Computed values

When intermetallic CoRuAg14 (space group Cmmm) is calculated with HSE06 hybrid DFT (remark: another spin order may be lower), the net magnetic moment is 3.75 μB per formula unit.

We ran r²SCAN+rVV10 on Ag3GaSnO5 (space group C2/m) and found that its net magnetic moment is 0.00 μB per formula unit.

When zirconium molybdenum germanide (ZrMoGe) (space group I4/mmm) is calculated with DFT (PBEsol), the net magnetic moment is 0.00 μB per formula unit.

When Fe3Cu5 (space group P4mm) is calculated with DFT (PBE) (remark: another spin order may be lower), the net magnetic moment is 7.89 μB per formula unit.

When zirconium titanium tantalum oxide (Zr3Ti2TaO) (space group Fd-3m) is calculated with r2SCAN meta-GGA, the net magnetic moment is 0.00 μB per formula unit.

We ran HSE06 hybrid DFT on Nb8Mo7SbO32 (space group Fmm2) and found that its net magnetic moment is 3.00 μB per formula unit.

We ran r2SCAN meta-GGA on zirconium niobium boride (ZrNbB2) (space group Amm2) and found that its net magnetic moment is 0.00 μB per formula unit.

When calcium lead iodide (CaPb2I6) (space group I-4m2) is calculated with rev-vdW-DF2, the net magnetic moment is 0.00 μB per formula unit.

When lead zirconium titanium oxide (Pb8ZrTi15O48) (space group Cm) is calculated with B3LYP, the net magnetic moment is 0.00 μB per formula unit.

When strontium zinc antimonide (SrZn2Sb2) (space group P-3m1) is calculated with r²SCAN+rVV10, the net magnetic moment is 0.00 μB per formula unit.

We ran r2SCAN meta-GGA on Y2CoNi3Si3Ge (space group P-4m2) (remark: another spin order may be lower) and found that its net magnetic moment is 1.07 μB per formula unit.

We ran r2SCAN meta-GGA on potassium molybdenum nitride (K3MoN3) (space group C2/m) and found that its net magnetic moment is 0.00 μB per formula unit.